Computed values

Formula & Space group & Theory & Result \\
\hline
LaNi₆In₆ & #71 & DFT-r2SCAN & shortest Ni–Ni bond length 2.64 Å; nearest-neighbour Ni–In distance 2.67 Å; nearest-neighbour La–In distance 3.02 Å \\
Ba₅Ag₅Zn₂ & #12 & DFT-r2SCAN & nearest-neighbour Ag–Zn distance 2.69 Å; shortest Ag–Ag bond length 3.19 Å; nearest-neighbour Ba–Ag distance 3.41 Å; nearest-neighbour Ba–Zn distance 3.46 Å \\
Cu3Se2Br & Cc & DFT-r2SCAN & nearest-neighbour Cu–Se distance 2.32 Å; nearest-neighbour Cu–Br distance 2.49 Å \\
Cu2InGaO4 & P-3m1 & DFT-r2SCAN & nearest-neighbour Cu–O distance 1.84 Å; nearest-neighbour Ga–O distance 2.04 Å; nearest-neighbour In–O distance 2.14 Å \\
Cs3RbHg2Sn2 & Pm & DFT-r2SCAN & nearest-neighbour Hg–Sn distance 2.77 Å; nearest-neighbour Rb–Hg distance 3.90 Å; nearest-neighbour Cs–Hg distance 3.94 Å; nearest-neighbour Cs–Rb distance 3.96 Å \\
Ca₃Ce₂HfN₆ & #12 & DFT-r2SCAN & nearest-neighbour Hf–N distance 2.26 Å; nearest-neighbour Ce–N distance 2.40 Å; nearest-neighbour Ca–N distance 2.50 Å \\
NdCuSi & #194 & DFT-r2SCAN & nearest-neighbour Cu–Si distance 2.40 Å; nearest-neighbour Nd–Cu distance 3.15 Å \\
Ni₇ZnP₂ & #139 & DFT-r2SCAN & nearest-neighbour Ni–P distance 2.18 Å; shortest Ni–Ni bond length 2.53 Å; nearest-neighbour Ni–Zn distance 2.53 Å \\
ZrPdPt4 & C2/m & DFT-r2SCAN & shortest Pt–Pt bond length 2.80 Å; nearest-neighbour Zr–Pd distance 2.80 Å \\
Na₂Ti₃Cl₈ & #12 & r2SCAN+U & nearest-neighbour Ti–Cl distance 2.56 Å; nearest-neighbour Na–Cl distance 2.80 Å \\
AgCuO₂ & #47 & DFT-r2SCAN & nearest-neighbour Cu–O distance 1.87 Å; nearest-neighbour Ag–O distance 2.24 Å \\
tetragonal CaTiO₃ & - & DFT-r2SCAN & nearest-neighbour Ti–O distance 1.94 Å; nearest-neighbour Ca–O distance 2.43 Å \\
Ga₂Sn & #194 & DFT-r2SCAN & shortest Ga–Ga bond length 2.73 Å; nearest-neighbour Ga–Sn distance 3.27 Å \\
ScNiPtZn & #119 & DFT-r2SCAN & nearest-neighbour Ni–Zn distance 2.70 Å; nearest-neighbour Sc–Ni distance 2.70 Å; nearest-neighbour Sc–Pt distance 2.70 Å \\
Rb₂In₂As₂O & #12 & r2SCAN+rVV10 & nearest-neighbour In–O distance 2.08 Å; nearest-neighbour In–As distance 2.67 Å; nearest-neighbour Rb–O distance 3.05 Å \\
Sr2RhZn3Ge4 & P-4m2 & DFT-r2SCAN & nearest-neighbour Rh–Ge distance 2.53 Å; nearest-neighbour Zn–Ge distance 2.53 Å; nearest-neighbour Sr–Zn distance 3.33 Å \\